[MACE-MPA-0 (machine-learned potential)] Ni3PdC in Pm-3m, no. 221 (remark: without LO-TO splitting): maximum zone-center phonon frequency (no LO-TO splitting) = 487 cm⁻¹
[DFT (r2SCAN)] Zr4CoGa in P4/mcc, no. 124: shortest Ga–Ga bond length = 2.72 Å, first-neighbor distance r(Zr–Co) = 2.72 Å
[r2SCAN+rVV10] R-3m As(0001) on R-3m CdCl2(0001): shortest distance across the interface = 3.77 Å, interface dipole = 0.02 eV
[AM05] CaAg2 in P6/mmm, no. 191: average DOS within approximately ±0.4 eV of the Fermi level = 0.401 states/eV per atom
[r2SCAN + SOC] SrAg2SiSe2S2 in C2 (remark: The undoped crystal's own electrons and holes change the coefficient by 10 μV/K or more up to 10¹⁸ per cm³ at 900 K, and the second set's often at heavier doping and lower temperature too. Those values hang on the gap, and on giving electrons and holes the same relaxation time. r2SCAN usually makes a gap too narrow. HSE06 gives these bands a gap of 1.35 eV): thermopower S (undoped, best-conducting direction, 600 K) = -210 μV/K, thermopower S (undoped, best-conducting direction, 900 K) = -140 μV/K, intrinsic thermopower along the second most conductive direction at 600 K = -78 μV/K, intrinsic thermopower along the second most conductive direction at 900 K = -39 μV/K, undoped Seebeck coefficient along the third-best conducting direction at 600 K = -210 μV/K, undoped Seebeck coefficient along the third-best conducting direction at 900 K = -142 μV/K
[DFT (r2SCAN)] Ti3GeC in Cmcm, no. 63, (010) facet, a half-occupied layer of Ge termination above 2 Ti: azimuthally averaged tensile surface stress = 1.0 N/m
[r2SCAN0] A15 V3Ga in Pm-3n: spin magnetic moment μ_S on the vanadium atom = 1.96 Bohr magnetons
[DFT (r2SCAN)] CaAcIn in P63/mmc, no. 194, (11-20) facet: work function = 3.16 eV
[DFT (PBEsol)] La2S2Te in P-3m1, no. 164: elastic tensor component C33 = 77.49 GPa, elastic tensor component C44 = 35.21 GPa, Poisson's ratio (Hill) = 0.316, polycrystalline longitudinal sound velocity = 4.139 km s⁻¹, aggregate shear-wave velocity V_S = 2.147 km s⁻¹, θ_D from elastic constants = 232.6 K
[DFT (r2SCAN)] Ti2IrCu in Fm-3m, no. 225: imaginary part of the dielectric constant due to interband transitions at 0.5 eV = 85, imaginary part of the dielectric constant due to interband transitions at 0.75 eV = 40, imaginary part of the dielectric constant due to interband transitions at 1 eV = 43, imaginary part of the dielectric constant due to interband transitions at 1.25 eV = 44, imaginary part of the dielectric constant due to interband transitions at 1.5 eV = 22, imaginary part of the dielectric constant due to interband transitions at 2 eV = 9.7
[r2SCAN+rVV10] Bi2MnTe4 in C2/m: number of electrons in occupied 6s states per Bi atom = 2.0, occupied Bi 6s band center relative to the valence band maximum = -10.92 eV, number of electrons in occupied 6p states per Bi atom = 2.6, number of electrons in occupied 3d states per Mn atom = 5.4, occupied Mn 3d band center relative to the valence band maximum = -3.28 eV, number of electrons in occupied 5s states per Te atom = 1.9
[DFT (PBEsol)] AuPd4In in P3m1, no. 156: lowest q = 0 optical phonon frequency ν_opt (minus sign if imaginary) = 41.20 cm⁻¹, phonon resistivity ρ_ph perpendicular to c at T = 300 K = 16.32 micro-ohm cm, phonon contribution to the c-axis resistivity at 300 K = 23.69 micro-ohm cm, dimensionless electron–phonon coupling λ_el-ph = 0.277, 300 K electron mean free path = 7.465 nm
[DFT (r2SCAN)] Ca2IrZnN in P4/mmm, no. 123: ρλ product along the least favorable axis = 21.8 ×10⁻¹⁶ Ω m²
[r2SCAN+U and HSE06] Sr2FeTaO6 in P21/c, no. 14: highest polar LO phonon frequency = 755 cm⁻¹
[DFT (r2SCAN)] TmAl2 in Fd-3m: mean Bader charge on thulium atoms = 1.27 e, mean Bader charge on aluminum atoms = -0.64 e
[r2SCAN+SOC] Ag3VS3Se in R3m: formation energy from the elements = -0.47 eV per atom
[r2SCAN+rVV10] CH3N4NaO2 in P21/c: K_0 = 31 GPa
[optB86b-vdW] Y2Zn17 in R-3m, no. 166, (0001) biaxial strain, ε = +2.4%: average DOS within approximately ±0.4 eV of the Fermi level = 0.267 states/eV per atom, E_strain = 9.792 meV per atom, average in-plane stress (σ_xx + σ_yy)/2 (tensile > 0) = 4.243 GPa
[DFT (r2SCAN)] Sc2Zn16Ga in R3m, no. 160: volume-normalized absorption cross section of a small nanosphere in water (400–700 nm) = 8.3 μm²/μm³, volume-normalized absorption cross section of a small nanosphere in water (700–1350 nm) = 4.0 μm²/μm³
[DFT (r2SCAN)] Yb2CdGe2 in P4/mbm, no. 127 (remark: metallic, and in good metals electrons carry most of the heat): ratio of bulk to shear moduli (K/G) = 1.58, P-wave velocity V_P = 3.59 km s⁻¹, transverse wave speed c_T = 2.10 km s⁻¹, mean sound speed = 2.33 km s⁻¹, Debye temperature θ_D = 246 K, minimum phonon thermal conductivity = 0.54 W/m·K
[PBE0] alpha-quartz SiO2, oxygen–sulfur complex (O_i–S_O): association energy (isolated defects minus complex) for (S_O–O_i)⁺ from S_O⁺ + O_i⁰ = 3.55 eV, association energy (isolated defects minus complex) for (S_O–O_i)⁰ from S_O⁰ + O_i⁰ = 2.73 eV, association energy (isolated defects minus complex) for (S_O–O_i)²⁻ from S_O⁰ + O_i²⁻ = 0.96 eV
[r2SCAN+rVV10] Tl5Rh2Cl12 in C2/m, no. 12: barycentre of the filled part of the Cl 3p band referenced to the Fermi energy = -3.67 eV
[DFT (r2SCAN)] TlPd2O3 in R-3m: formation energy from the elements = -0.59 eV per atom
[DFT (r2SCAN)] Sr2Cu3Zn in Fmmm, no. 69: elastic shear modulus = 20.0 GPa, Young's modulus E = 52.7 GPa, Poisson's ratio = 0.32, volumetric mass density = 5.22 g/cm3, incompressibility K = 46.0 GPa, universal anisotropy factor A_U = 0.14